Calculated properties

Q: What does r2SCAN+D4 give for chalcostibite CuSbS2?
A: The unit cell volume (16 atoms) is 329.0 Å³.

Q: What does r2SCAN+rVV10 give for Fr2 Pd1 Po2 [Immm, orthorhombic]?
A: The unit cell volume is 417.2 Å³ and the number of atoms in the cell is 10.